Calculated properties

Calculations on GaV4S8 [F-43m] with r2SCAN+D3 yield a total magnetic moment per formula unit of 5.00 μB.
With r2SCAN+rVV10, we obtain for cubic BAs [F-43m] a total magnetic moment per formula unit of 0.00 μB.
Calculations on CrRhK6F12 [R-3m] with DFT-PBE (remark: another spin order may be lower) yield a total magnetic moment per formula unit of 3.0 μB.
With DFT-PBE, we obtain for double perovskite TaLa2LiO6 a total magnetic moment per formula unit of 0.00 μB.
Calculations on Li9N2Br3 [R-3c] with DFT (r2SCAN) yield a total magnetic moment per formula unit of 0.00 μB.
Calculations on PdIr2V [Ama2] with DFT (r2SCAN) yield a total magnetic moment per formula unit of 0.00 μB.
Calculations on BiOAt [Pnma] with r2SCAN+rVV10 yield a total magnetic moment per formula unit of 0.00 μB.
Calculations on HfZrVSe6 [R3] with r2SCAN+D3(BJ) (remark: another spin order may be lower) yield a total magnetic moment per formula unit of 1.12 μB.
Calculations on rhombohedral V2O3 with DFT (r2SCAN) (remark: the magnetic order is undecided) yield a total magnetic moment per formula unit of 0.00 μB.
Calculations on VB2 [C2/m] with DFT (r2SCAN) yield a total magnetic moment per formula unit of 0.00 μB.
Calculations on Pd2PtCu [Imma] with DFT (r2SCAN) yield a total magnetic moment per formula unit of 0.00 μB.
Calculations on Ni6CoMn [P4/mmm] with DFT-PBE yield a total magnetic moment per formula unit of 9.03 μB.
Calculations on Rh3Ba2 [P-3m1] with DFT (r2SCAN) yield a total magnetic moment per formula unit of 1.86 μB.
Calculations on Fe3O5 [C2/c] with DFT (r2SCAN) yield a total magnetic moment per formula unit of 0.00 μB.
Calculations on W8Ca7BaO32 [P-4] with r2SCANh yield a total magnetic moment per formula unit of 0.00 μB.
With DFT (r2SCAN), we obtain for LiPtSb [P63/mmc] a total magnetic moment per formula unit of 0.00 μB.